When LaScNi2Ga2 (space group P-3m1) is calculated with r²SCAN, the imaginary part of the dielectric constant due to interband transitions at 0.5 eV is 82, the imaginary part of the dielectric constant due to interband transitions at 0.75 eV is 41, the imaginary part of the dielectric constant due to interband transitions at 1 eV is 32, the imaginary part of the dielectric constant due to interband transitions at 1.25 eV is 22, the imaginary part of the dielectric constant due to interband transitions at 1.5 eV is 23 and the imaginary part of the dielectric constant due to interband transitions at 2 eV is 12.
When Cu$_3$AgZn$_4$ (space group P4/mmm) is calculated with r²SCAN, the minimum copper–zinc bond distance d$_{min}$ is 2.53 angstrom and the minimum silver–zinc bond distance d$_{min}$ is 2.65 angstrom.